Computed values

DFT (PBE) run on monoclinic Cd2P3Cl (C2/c) finished: unit cell volume (Z = 4) = 557.7 Å³
DFT (PBEsol) run on tetragonal MgMo2Rh3 (P4/mmm) finished: volume of the conventional unit cell = 86.57 Å³, number of formula units Z = 1
r2SCAN meta-GGA run on orthorhombic BaCrO3 (Pnma) finished: cell volume V = 325.4 Å³, number of formula units Z = 4
PBEsol+D3(BJ) run on monoclinic ordered Cd0.25Hg0.75S0.875Se0.125 (Cm) finished: conventional cell volume = 806.5 Å³, number of atoms in the cell = 32
SevenNet-0 (machine-learned potential) run on bcc indium finished: conventional cell volume (2 atoms) = 55.68 Å³
HISS+SOC run on Ti2NbCu (Fm-3m) finished: unit cell volume (16 atoms) = 247.7 Å³
optB86b-vdW run on HfZrRe2Si2 (Amm2) finished: cell volume V = 571.3 Å³, number of formula units Z = 6
r2SCAN meta-GGA run on 1T-niobium diselenide finished: volume of the conventional unit cell = 69.18 Å³, number of formula units Z = 1
r2SCAN meta-GGA run on lacunar spinel V4GaS8 (F-43m) finished: cell volume V = 894.5 Å³, number of atoms in the cell = 52
r²SCAN+D3(BJ) run on monoclinic XeC2O4F2 (C2/m) finished: unit-cell volume (18 atoms) = 309.2 Å³
DFT (PBE) run on rhombohedral ordered LiTa0.5Nb0.5S3 (R3) finished: unit cell volume (hexagonal axes) = 585.5 Å³, number of atoms in the cell = 30
DFT (PBE) run on monoclinic WTiO4 (P2_1/c) finished: cell volume = 133.9 Å³, number of atoms in the cell = 12